With N12, we obtain for Cu5Ag in P2/m a unit cell volume (6 atoms) of 75.48 Å³ and a volume per atom of 12.58 Å³.

Calculations on Ni6CuAgAl8 in Cmmm with MACE-MPA-0 (machine-learned potential) yield a cell volume V (32 atoms) of 404.9 Å³.

With PBEsol, we obtain for CsTi2P2 in I4/mmm a unit cell volume of 254.5 Å³, a number of atoms in the cell of 10 and a volume per atom of 25.45 Å³.

With r²SCAN+rVV10, we obtain for Cr6AlGe in Pm-3 a unit cell volume of 93.75 Å³ and a number of formula units Z of 1.

Calculations on ZrB2O4F2 in Fmm2 with HSE06 yield a cell volume (Z = 4) of 441.7 Å³ and a volume per atom of 12.27 Å³.

With MACE-MPA-0 (machine-learned potential), we obtain for Ti3N2O3 in Cmc2_1 a unit-cell volume (32 atoms) of 379.5 Å³ and a volume per atom of 11.86 Å³.

Calculations on Li5FeSi2O8 in C2 with PBE+U yield a volume of the unit cell (32 atoms) of 346.9 Å³.

With PBEsol, we obtain for WMoO6 in P42_12 a unit cell volume of 215.7 Å³, a number of formula units Z of 2 and a volume per atom of 13.48 Å³.